First-principles data

With r²SCAN + spin-orbit coupling, we obtain for holes in Sn2SiS4 (space group P21/c) a (PF/τ)_max (300 K) of 13 ×10¹⁰ W/(m K² s), a (PF/τ)_max (600 K) of 20 ×10¹⁰ W/(m K² s) and a (PF/τ)_max (900 K) of 23 ×10¹⁰ W/(m K² s).
Calculations on C16H24CoN6O12 (space group P-1) with r²SCAN+rVV10 yield a heat of formation of -0.55 eV per atom.
With r²SCAN+rVV10, for the best-conducting or the mean polarisation, we obtain for MgTiIn2 (space group P4/mmm) (remark: above a zero of ε1 at 0.77 eV that is too damped to count) an energy of the lowest-lying plasmon mode for the most conducting or the mean polarization of 12.90 eV.
With rVV10, we obtain for a 2D form of ordered SnSe1.5Te0.5 (space group Pmn21) (N = 2 layers) a computed band gap of 0.00 eV.
Calculations on Ca2SnI6 (space group C2/m) with MS2 (remark: doubtful: it includes the strain energy of another functional's geometry) yield a heat of formation of -1.42 eV per atom.
Calculations on a H–H defect pair (H_i–H_i) in m-hafnium oxide with HSE yield a metastable double acceptor level (-1/-2) above E_v of 3.69 eV and a metastable double acceptor level (-1/-2) below E_c of 1.99 eV.
With r²SCAN, we obtain for NaLiMgGe (space group F-43m) a computed smallest direct band-gap energy E_g,dir of 0.98 eV.
With SCAN, we obtain for PbB2Se2S2 (space group C2) (remark: doubtful: it includes the strain energy of another functional's geometry) a heat of formation of -0.42 eV per atom.
With GGA-PBEsol, we obtain for Bi4O7 (space group P-1) (remark: doubtful) an average high-frequency dielectric constant of 7.168 and a n_avg (long-wavelength limit, mean over directions) of 2.677.
Calculations on WRuB4 (space group P-6m2) with r²SCAN (remark: metallic, and in good metals electrons carry most of the heat) yield a Pugh's ductility index (B/G) of 1.41, a longitudinal sound velocity v_L of 7.87 km/s, a speed of sound (transverse waves) of 4.75 km/s, an average elastic wave velocity v_m of 5.25 km/s, a Debye temperature T_D of 747 K and an amorphous limit of the lattice thermal conductivity of 2.2 W/mK.
With GGA-PBEsol, we obtain for Mg-site Ga (GaMg) in MgLa2SiO6 (space group R-3) (1 of 7 replaced) a substitution energy of 4.54 eV.
Calculations on Cs3(B12H12)Br (space group R-3m) with r²SCAN yield an average on-site IFC (Cs) of 23 N/m, an average on-site IFC (B) of 442 N/m, an average on-site IFC (H) of 150 N/m and an average on-site IFC (Br) of 26 N/m.